DFT results

r2SCAN+rVV10 shifted to the HSE06 gap run on C16H6Cu2N16 (P21/c) finished: long-wavelength refractive index = 1.86, electronic part of the relative permittivity (ε_el) = 3.47, n at 589 nm = 1.94, long-wavelength refractive-index anisotropy = 0.216, 589 nm birefringence = 0.263, Abbe number V_d = 12
r2SCAN run on Ga2SeTe2 (Imm2) finished: frequency of the lowest Γ-point optical mode (negative values denote imaginary frequencies) = 50.87 cm^-1, orientationally averaged electronic relative permittivity ε_r,∞ = 8.185, isotropically averaged refractive index n(λ → ∞) = 2.861
r2SCAN run on Ta3CAs (Cmcm) finished: plasma energy ħω_p = 4.73 eV, rms electron group velocity at E_F = 5.80 ×10⁵ m/s, product of resistivity and mean free path = 13.5 ×10⁻¹⁶ Ω m², smallest principal plasma frequency = 3.69 eV, ħω_p (max) = 5.38 eV, ρ × λ (best axis) = 11.4 ×10⁻¹⁶ Ω m²
r2SCAN run on CrPd5Ag2 (I4/mmm) finished: plasma energy ħω_p = 3.81 eV, rms electron group velocity at E_F = 3.36 ×10⁵ m/s, product of resistivity and mean free path = 13.7 ×10⁻¹⁶ Ω m², smallest principal plasma frequency = 3.17 eV, ħω_p (max) = 4.10 eV, ρ × λ (best axis) = 11.8 ×10⁻¹⁶ Ω m²
SCAN0 run on NaLi2Rh3Te6 (R-3) finished: calculated minimum direct energy gap = 1.651 eV
r2SCAN+rVV10 run on Cmcm CaSO4(001) on Fd-3m Si(111) finished: shortest interatomic distance across the interface = 1.86 angstrom
r2SCAN+SOC run on Mg5Rh6Cu (001) (Immm), 19.4-Å-thick slab finished: work function = 4.26 eV
r2SCAN+rVV10 shifted to the HSE06 gap run on C9H6BrNO2 (P21/c) finished: long-wavelength refractive index = 1.84, electronic part of the relative permittivity (ε_el) = 3.39, n at 589 nm = 1.91, long-wavelength refractive-index anisotropy = 0.520, 589 nm birefringence = 0.601, Abbe number V_d = 16